Calculated properties

r2SCAN+U+rVV10 predicts that Rb₂TiVCl₆ (space group P3̄m1) has a total magnetic moment of 0.00 μB per formula unit. r2SCAN predicts that CoSiO₃ (space group R3̄) has a total magnetic moment of 0.00 μB per formula unit.